compound & symmetry & case & method & remark & V/N [Å³ per atom] \\
\hline
Ir2NiCuAl2 & P4mm & -1.2% uniaxial strain along [110] & r2SCAN & - & 12.6 \\
Pt3Bi4 & C2/m & - & r2SCAN & - & 25.0 \\
CsCu2Cl2I & No. 11 & - & SevenNet-l3i5 (machine-learned potential) & doubtful: it relaxed to a cell whose proportions differ from the given one's by over 8% & 31.2 \\
Rb2SBr4 & No. 139 & - & r2SCAN & - & 37.8 \\
Na5HF4 & No. 12 & - & r2SCAN & - & 12.2 \\
Co-Ni-In compound CoNi2In2 & No. 156 & - & PET-OMat-S (machine-learned potential) & - & 16.0 \\
SnGeSeTe & No. 99 & P = 4.5 GPa & PBEsol & - & 24.9 \\
LiNd3CuHf(SO4)4(TeO3)4 & No. 1 & - & r²SCAN+U & - & 13.7 \\